DFT results

AgNb on amorphous HfO2 by r2SCAN with HSE06 band edges (remark: a learned potential made the glass; doubtful) => hole barrier 4.01 eV